{"compound": "PtC", "space_group": "P-1", "method": "r2SCAN+rVV10", "enthalpy of formation [eV/atom]": 0.07}
{"compound": "InZnGeAs₃", "space_group": "Cm", "method": "r2SCAN+rVV10", "enthalpy of formation [eV/atom]": -0.24}
{"compound": "Bi2SO6", "space_group": "C2/c", "method": "PBEsol", "enthalpy of formation [eV/atom]": -1.46}
{"compound": "CuNd₂CsS₄", "space_group": "Cmcm", "method": "r2SCAN+rVV10", "enthalpy of formation [eV/atom]": -1.90}
{"compound": "AlZnHf₂", "space_group": "Amm2", "method": "HSE06", "remark": "doubtful: it includes the strain energy of another functional's geometry", "enthalpy of formation [eV/atom]": -0.32}
{"compound": "K₈Sb₂Se", "space_group": "Immm", "method": "r2SCAN+rVV10", "enthalpy of formation [eV/atom]": -0.74}
{"compound": "Mn₁₅Si₂₆", "space_group": "I-42d", "method": "BEEF-vdW", "enthalpy of formation [eV/atom]": -0.39}
{"compound": "Ga₂ZnZr", "space_group": "P4/mmm", "method": "r2SCAN", "enthalpy of formation [eV/atom]": -0.53}
{"compound": "HfAu₂BaTe₄", "space_group": "I222", "method": "SCAN", "remark": "doubtful: it includes the strain energy of another functional's geometry", "enthalpy of formation [eV/atom]": -0.80}
{"compound": "Bi₂Au₂Ca₃", "space_group": "Cmmm", "method": "r2SCAN", "enthalpy of formation [eV/atom]": -0.86}
{"compound": "Ta₃TiC₂Sn₂", "space_group": "P3m1", "method": "PBEsol", "enthalpy of formation [eV/atom]": -0.55}
{"compound": "CrNi₁₆Mg₁₅O₃₂", "space_group": "I4/mmm", "method": "r2SCAN+U", "enthalpy of formation [eV/atom]": -2.11}
{"compound": "Ni₃Zr₄As₈", "space_group": "P-4m2", "method": "r2SCAN", "enthalpy of formation [eV/atom]": -0.84}
{"compound": "Rh₈Ca₄P₇", "space_group": "P2₁/m", "method": "r2SCAN", "enthalpy of formation [eV/atom]": -1.11}
{"compound": "CdO", "space_group": "Fm-3m", "experiment": "formation enthalpy = -258.2 kJ/mol (fcc, 298 K)", "method": "PET-MAD (a learned potential that was trained on r2SCAN), at its own relaxed structure and not DFT's", "enthalpy of formation [eV/atom]": -1.27}
{"compound": "TaPt4", "space_group": "I4/m", "method": "r2SCAN", "enthalpy of formation [eV/atom]": -0.59}
{"compound": "In2BiSe", "space_group": "R-3m", "method": "rev-vdW-DF2", "enthalpy of formation [eV/atom]": -0.17}
{"compound": "ordered In₀.₅Al₀.₅Cl₂", "space_group": "P2₁/c", "method": "r2SCAN", "enthalpy of formation [eV/atom]": -1.57}
{"compound": "Pd₃NiLa₂As₄", "space_group": "C222", "method": "PBEsol", "enthalpy of formation [eV/atom]": -0.91}
{"compound": "Hf₂Sb₂S₇", "space_group": "Imm2", "method": "r2SCAN+rVV10", "enthalpy of formation [eV/atom]": -1.01}
{"compound": "Sc₄C₂F₃", "space_group": "P-3m1", "method": "r2SCAN+rVV10", "enthalpy of formation [eV/atom]": -2.33}
{"compound": "ZnRb₂Po₂", "space_group": "Ibam", "method": "TPSS", "remark": "doubtful: it includes the strain energy of another functional's geometry", "enthalpy of formation [eV/atom]": -0.72}
{"compound": "GaNiCoSc₂", "space_group": "Imm2", "method": "r2SCAN", "enthalpy of formation [eV/atom]": -0.49}
{"compound": "Rb2Tl2PbBr6", "space_group": "C2/m", "method": "r2SCAN+rVV10", "enthalpy of formation [eV/atom]": -1.32}